Calculated properties

We ran r2SCAN on Pt2InSe3 [P-3m1] and found that its unit cell volume (12 atoms) is 260.3 Å³. We ran PBEsol on full-Heusler TiCo2Sn and found that its unit cell volume (16 atoms) is 216.4 Å³. We ran r2SCAN on Li3Cu7 [#12] and found that its unit cell volume is 234.8 Å³ and its number of formula units Z is 2. We ran rigid-ion Morse (force field) on Mg3Zn5O8 [#156] and found that its unit cell volume is 188.6 Å³, its number of atoms in the cell is 16 and its volume per atom is 11.79 Å³.